According to HSE06 + SOC, the InAlN (12.5% In)/InAlN (25% In) heterojunction, pseudomorphic on GaN(0001) has a theoretical first layer's gap of 4.338 eV and a theoretical second layer's gap of 3.569 eV.